1. SrBaZr2O6 (space group Pmm2): SevenNet-l3i5 (machine-learned potential) cell volume per atom 15.1 Å3/atom